## ramsdellite titanium dioxide
r2SCANh results
unit cell volume: 134.9 Å³
number of atoms in the cell: 12

## TaVO4 (Cmmm)
r2SCAN results
volume of the unit cell: 133.3 Å³
number of formula units Z: 2

## cubic Ti$_{2}$FeRh (Fm$\bar{3}$m, cubic)
PBEsol results
unit-cell volume (Z = 4): 216.1 Å³
volume per atom: 13.51 Å³

## scacchite (manganese(II) chloride) (R$\bar{3}$m, rhombohedral)
AM05 results
remark: it relaxed far from the starting structure
unit cell volume (hexagonal axes, Z = 3): 318.2 Å³
volume per atom: 35.36 Å³

## tetragonal Fe$_{2}$CoNi (I4/mmm, tetragonal)
PBE results
cell volume V: 90.88 Å³
number of atoms in the cell: 8

## K2Li2PtO4 (C2/m)
HSE06 results
conventional cell volume: 216.7 Å³
number of atoms in the cell: 18

## Pd3P2S8 (P-3m1)
B3LYP results
unit-cell volume (13 atoms): 384.3 Å³

## trigonal MoWC$_{2}$ (P3m1, trigonal)
PBE results
volume of the unit cell: 50.49 Å³
number of formula units Z: 1

## orthorhombic CaTiO$_{3}$ (calcium titanate) (Cmcm, orthorhombic)
PBE results
cell volume: 458.0 Å³
number of atoms in the cell: 40

## ZnCrF4 (P2/c)
r2SCAN+U results
cell volume (Z = 2): 144.2 Å³
volume per atom: 12.02 Å³

## TiNbO4 (Pc)
r2SCAN+U results
unit cell volume: 135.2 Å³
number of formula units Z: 2

## tetragonal BaLa$_{2}$V$_{2}$O$_{7}$ (I4/mmm, tetragonal)
r2SCAN results
unit cell volume (Z = 2): 318.5 Å³
volume per atom: 13.27 Å³

## rhombohedral ScCuAu$_{3}$Sn (R3m, rhombohedral)
r2SCAN results
unit cell volume (hexagonal axes, Z = 3): 332.7 Å³
volume per atom: 18.49 Å³

## rhombohedral GaBAs$_{2}$ (R3m, rhombohedral)
PBEsol results
unit cell volume (hexagonal axes): 215.8 Å³
number of atoms in the cell: 12

## orthorhombic CoTe2 (Pnnm)
PBE results
unit cell volume (6 atoms): 133.9 Å³

## orthorhombic ScCoFeGe$_{2}$ (F222, orthorhombic)
MACE-MPA-0 (machine-learned potential) results
unit-cell volume: 297.7 Å³
number of atoms in the cell: 20

## rhombohedral MgCrH$_{6}$ (R$\bar{3}$, rhombohedral)
PBEsol results
conventional cell volume (hexagonal axes): 148.0 Å³
number of formula units Z: 3
volume per atom: 6.165 Å³

## monoclinic Li$_{2}$Sc$_{3}$Zr$_{5}$N$_{9}$ (P2/m, monoclinic)
r2SCAN results
unit-cell volume: 429.8 Å³
number of formula units Z: 2

## tetragonal NiPdO$_{2}$ (I4$_{1}$22, tetragonal)
r2SCAN+U results
unit cell volume: 188.2 Å³
number of atoms in the cell: 16
volume per atom: 11.76 Å³

## hexagonal SrO (strontium oxide) (P6$_{3}$/mmc, hexagonal)
MACE-MPA-0 (machine-learned potential) results
unit cell volume (4 atoms): 84.25 Å³

## tetragonal Sc$_{2}$V$_{2}$C$_{3}$ (P4/mmm, tetragonal)
r2SCAN results
volume of the unit cell (7 atoms): 84.49 Å³

## PbSnSSe (Pmm2)
PBE results
cell volume V: 110.6 Å³
number of formula units Z: 1

## La2Ni2O3N (Fmmm)
r2SCAN+rVV10 results
cell volume: 415.2 Å³
number of formula units Z: 4
volume per atom: 12.98 Å³

## tetragonal zircon bismuth vanadate (I4$_{1}$/amd, tetragonal)
PET-OMat-S (machine-learned potential) results
conventional cell volume (Z = 4): 356.5 Å³